Calculated properties

Crystal & Symmetry & Theory & Remark & Result \\
\hline
Rb$_{2}$Mg$_{8}$YLuSb$_{8}$ & C2/m & PBEsol & - & unit cell volume (40 atoms) 1159 Å³ \\
La$_{2}$YF$_{3}$At$_{6}$ & Cm & HSE06+D3(BJ) & - & conventional cell volume 721.6 Å³; number of atoms in the cell 24 \\
NiAs-type IrSn & P6$_{3}$/mmc & PBEsol & - & volume of the unit cell 76.85 Å³; number of atoms in the cell 4 \\
gamma-trizinc diphosphate & - & r²SCAN & - & unit-cell volume 319.3 Å³; number of formula units Z 2 \\
GaAl$_{3}$P$_{2}$Sb$_{2}$ & Amm2 & PET-MAD-S 1.6 (machine-learned potential) & - & volume of the conventional unit cell 393.7 Å³; number of atoms in the cell 16 \\
VTi$_{2}$Si$_{2}$C$_{5}$ & P3m1 & MACE-MPA-0 (machine-learned potential) & - & unit cell volume (Z = 1) 117.3 Å³; volume per atom 11.73 Å³ \\
TiTa$_{3}$ & Cmmm & r²SCAN & - & volume of the conventional unit cell (Z = 2) 143.2 Å³ \\
RuPt$_{4}$Pd$_{3}$ & I4/mmm & PBEsol & - & volume of the unit cell 233.5 Å³; number of atoms in the cell 16 \\
In4SeS3 & P3m1 & PET-MAD-S 1.6+D3(BJ) (machine-learned potential) & - & unit cell volume 216.6 Å³; number of formula units Z 1 \\
B$_{6}$Co$_{12}$Pr & R$\bar{3}$m & r²SCAN & - & conventional cell volume (hexagonal axes, 57 atoms) 566.0 Å³ \\
CsRbPb2STe2 & Cm & PBEsol & - & conventional cell volume (14 atoms) 581.3 Å³ \\
Ag$_{3}$BiSe$_{4}$ & C2/m & r²SCAN & - & unit cell volume 372.3 Å³; number of formula units Z 2; volume per atom 23.27 Å³ \\
Fe$_{2}$NiSn & P4/mmm & PBEsol & - & volume of the unit cell 51.89 Å³; number of atoms in the cell 4 \\
AgSnSeF & P4/nmm & SevenNet-0 (machine-learned potential) & - & unit-cell volume (8 atoms) 165.0 Å³; volume per atom 20.62 Å³ \\
YbPd$_{2}$ & Fd-3m & r²SCAN & doubtful: two programs disagree under PBEsol & volume of the unit cell 433.7 Å³; number of formula units Z 8 \\
DyErNi3P3O & P4/nmm & r²SCAN & - & unit cell volume (Z = 2) 252.9 Å³; volume per atom 14.05 Å³ \\
Pd$_{2}$Si (dipalladium silicide) & I4/mmm & r²SCAN & - & cell volume (6 atoms) 91.83 Å³ \\
CaPtSi$_{3}$ & I4mm & r²SCAN & - & cell volume V 175.8 Å³; number of formula units Z 2 \\
TcO$_{2}$ (technetium(IV) oxide) & P4$_{2}$/mnm & r²SCAN & - & conventional cell volume 66.42 Å³; number of atoms in the cell 6 \\
TaW$_{3}$Se$_{8}$ & Imm2 & r2SCAN+D3(BJ) & - & unit cell volume 500.5 Å³; number of atoms in the cell 24 \\
Tl$_{2}$AuAsS$_{4}$ & P2$_{1}$/m & r2SCAN+rVV10 & - & cell volume 404.6 Å³; number of formula units Z 2 \\
Ho2MgGe2 & P4/mbm & r²SCAN & - & unit cell volume 218.4 Å³; number of atoms in the cell 10; volume per atom 21.84 Å³ \\
Sr$_{4}$CuAuBi$_{2}$ & P4/mmm & vdW-DF3-opt2 & - & unit cell volume 244.2 Å³; number of formula units Z 1; volume per atom 30.53 Å³ \\
W$_{2}$(PO$_{4}$)$_{3}$ & P2$_{1}$/c & r2SCAN+U & - & conventional cell volume 897.6 Å³; number of formula units Z 4 \\